tetragonal Pd$_5$AuAs (P4/mmm, No. 123) | r2SCAN | imaginary part of the dielectric constant due to interband transitions at 3 eV 13 | imaginary part of the dielectric constant due to interband transitions at 5 eV 5.6
CaMn2C2 (I4/mmm) | r2SCAN | heat of formation -0.1 eV per atom